At the r2SCAN+rVV10 level, a random alloy of SnSe0.25Te0.75 (Pnma, orthorhombic) shows an average Sn–Se nearest-neighbor distance of 2.78 Å and an average Sn–Te nearest-neighbor distance of 2.97 Å. At the r²SCAN level, a random alloy of La2SnZrO7 (Fd-3m, cubic) shows an average Sn–O nearest-neighbor distance of 2.08 Å and an average Zr–O nearest-neighbor distance of 2.11 Å. According to r²SCAN, a random alloy of YInO3 (Ia-3) has an average Y–O nearest-neighbor distance of 2.27 Å and an average In–O nearest-neighbor distance of 2.21 Å. At the r2SCAN+U level, a random alloy of Ni2.167Zn0.833V2O8 (Cmce, orthorhombic) shows an average Ni–O nearest-neighbor distance of 2.06 Å and an average Zn–O nearest-neighbor distance of 2.09 Å. According to r²SCAN, a random alloy of Cu1.5Au0.5O (Pn-3m) has an average Cu–O nearest-neighbor distance of 1.84 Å and an average Au–O nearest-neighbor distance of 2.05 Å. At the r²SCAN level, a random alloy of Ni0.75Pd2.25B (Pnma, orthorhombic) shows an average Ni–B nearest-neighbor distance of 2.05 Å and an average Pd–B nearest-neighbor distance of 2.17 Å.